Task: estimate the r²SCAN+D4 result for tetragonal GeBi2Se in I4/mmm.
Answer: bulk modulus B 56 GPa

Task: estimate the WC result for CrIr4 in I4/m.
Answer: density of states within about 0.2 eV of the Fermi energy 0.937 states/eV per atom

Q: What does r²SCAN give for Cu2Sb-type AlMnGe in P4/nmm?
A: The volumetric mass density is 5.76 g/cm³, the energy relative to competing phases is 20 meV per atom, the cohesion energy is 3.76 eV/atom and the Fermi-level density of states is 0.31 per eV per atom.
Measurements on it find a density of 5.65 g/cm³ (tetragonal).

Task: estimate the HSE06 with spin–orbit coupling result for rhombohedral ordered Ga0.5Al0.5O in R-3m.
Answer: intrinsic σ/τ along the a axis at room temperature 2.1 ×10¹⁸ per Ω m s, intrinsic σ/τ along the a axis at 600 K 12 ×10¹⁸ per Ω m s, intrinsic σ/τ along the a axis at 900 K 25 ×10¹⁸ per Ω m s, conductivity-to-relaxation-time ratio (undoped, c direction, 300 K) 0.17 ×10¹⁸ per Ω m s, conductivity-to-relaxation-time ratio (undoped, c direction, 600 K) 0.71 ×10¹⁸ per Ω m s and conductivity-to-relaxation-time ratio (undoped, c direction, 900 K) 1.3 ×10¹⁸ per Ω m s

Q: What does r²SCAN give for TiSn3S8 in P3m1?
A: The calculated electronic band gap is 0.81 eV.

Task: estimate the GGA-PBEsol result for tetragonal AlMn2Mo(1 1 0) surface in P4/mmm (6.2 Å thick film) (remark: doubtful).
Answer: mean NN distance 2.479 Å, vertical distance between the film's topmost and bottommost nuclei 4.537 Å and shortest interatomic contact 2.422 Å

Task: estimate the r²SCAN result for tetragonal La4Ge2Sb in I-42d.
Answer: 4p-projected electron count per Ge site in the occupied bands 3.0, occupied Ge 4p band center relative to the Fermi level -1.58 eV, 5s-projected electron count per Sb site in the occupied bands 1.5, occupied Sb 5s band center relative to the Fermi level -9.36 eV, 5p-projected electron count per Sb site in the occupied bands 3.7 and occupied Sb 5p band center relative to the Fermi level -2.62 eV

Task: estimate the MACE-MPA-0 (machine-learned potential) result for orthorhombic ordered TlAuSe1.5S0.5 in Amm2 (+2.4% strain applied along the [010] axis) (remark: without LO-TO splitting).
Answer: top zone-centre optical mode 291 cm⁻¹

Q: What does r²SCAN+rVV10 give for monoclinic NpBaCs2Se4 in P2/m?
A: The E_f is -1.78 eV/atom.

Task: estimate the r²SCAN with spin–orbit coupling result for conduction-band electrons in rhombohedral Cr2SrRb2O8 in R-3m.
Answer: highest power factor normalised by the relaxation time at room temperature 12 ×10¹⁰ W/(m K² s), highest power factor normalised by the relaxation time at 600 K 12 ×10¹⁰ W/(m K² s) and highest power factor normalised by the relaxation time at 900 K 12 ×10¹⁰ W/(m K² s)

Task: estimate the r²SCAN+rVV10 result for Ba8Bi3SbBr4 in R-3m.
Answer: E_f -1.73 eV/atom

Q: What does r²SCAN with HSE06 band edges give for Mg on the La site in orthorhombic GaLa3O6 in Cmc21 (Wyckoff site 8b, x = 0.19, y = 0.39, z = 0.04) (remark: further charges may be stable)?
A: The zero-phonon energy for electron capture at a centre of charge 0 is 4.26 eV, the E_rel (e⁻ capture at q = 0) is 1.60 eV, the average phonon energy ⟨ħω⟩ for electron trapping at a defect of charge 0 is 53 meV, the lower limit on the Huang–Rhys factor for electron capture by a center of charge 0 is 30.4, the configuration-coordinate crossing-point barrier for electron capture by the 0 charge state is 1.11 eV and the peak emission energy Eem for electron capture at charge 0 (if radiative) is 2.66 eV.